DFT results

| crystal | symmetry | system | method | result |
|---|---|---|---|---|
| palladium silver antimonide (Pd$_{5}$Ag$_{2}$Sb) | I4/mmm | - | r2SCAN | formation energy -0.25 eV per atom |
| cinnabar-type HgTe | - | - | r2SCAN+rVV10 | mean phonon frequency (Hg) 58 cm-1; mean phonon frequency (Te) 102 cm-1 |
| InAl$_{3}$AsSb$_{3}$ | Amm2 | - | MACE-MPA-0 (machine-learned potential) | elastic Debye temperature 249.1 K |
| lithium calcium bismuth chloride (LiCaBiCl$_{6}$) | P-31c | - | r2SCAN shifted to the HSE06 gap with spin–orbit coupling | onset of direct absorption at 1 per μm 3.96 eV; theoretical onset above band gap 0.06 eV; onset of direct absorption at 10 per μm 3.96 eV; direct absorption at 589 nm 0.00 per μm; efficiency of an ideal solar cell 0.5 μm thick by direct absorption 0.0 % |
| LaNiHf2N4 | Cmcm | - | r2SCAN | magnetisation 0.11 T; spin polarisation at Fermi level -60 % |
| tungsten manganese boride (W$_{2}$MnB$_{2}$) | Immm | - | r2SCAN | field gradient Vzz (W) -1.84 ×10²¹ V/m²; field gradient's asymmetry (W) 0.46; field gradient Vzz (Mn) -1.54 ×10²¹ V/m²; field gradient's asymmetry (Mn) 0.94; quadrupole coupling size (Mn) 12.3 MHz; highest NQR line (Mn) 3.29 MHz |
| C$_{3}$H$_{5}$AgOS$_{2}$ | P2$_{1}$/c | - | r2SCAN+rVV10 | shear modulus 7.3 GPa; Young's modulus 18.8 GPa; Poisson ratio 0.29; density 2.70 g/cm³; hydrostatic bulk modulus 14.1 GPa; universal anisotropy index 0.41 |
| Ca-Ag-Ga-Al compound Ca$_{2}$AgGa$_{3}$Al$_{4}$ | C222 | Ga-site Si (SiGa) (4-fold site), 1 in 9 | rMS-RPBEl | density of states within about 0.4 eV of the Fermi level 0.259 states/eV per atom |
| Cu$_{3}$O$_{2}$F$_{2}$ | P2$_{1}$/c | at 300 K | r2SCAN | lattice thermal conductivity within one 100 nm grain (a) 3.4 W/(m K); lattice thermal conductivity within one 100 nm grain (b) 2.7 W/(m K); lattice thermal conductivity within one 100 nm grain (c) 2.4 W/(m K) |
| Ca-Pd-Au compound Ca$_{2}$PdAu$_{6}$ | P-3m1 | - | r2SCAN | colour CIELAB (L*) 81; colour CIELAB (a*) 0.00; colour CIELAB (b*) 2; colour CIELAB (C*) 2 |
| CaLa2Zn4Si4 | Immm | - | r2SCAN | plasma frequency 2.50 eV; rms Fermi velocity 3.41 ×10⁵ m/s; resistivity times mean free path 29.8 ×10⁻¹⁶ Ω m²; lowest plasma frequency 1.75 eV; highest plasma frequency 2.89 eV; resistivity times mean free path along best axis 22.3 ×10⁻¹⁶ Ω m² |
| Rh7Sn3B2 | Cmmm | - | r2SCAN | field gradient Vzz (B) 0.09 ×10²¹ V/m²; field gradient's asymmetry (B) 0.46; quadrupole coupling size (B) 0.087 MHz; highest NQR line (B) 0.045 MHz |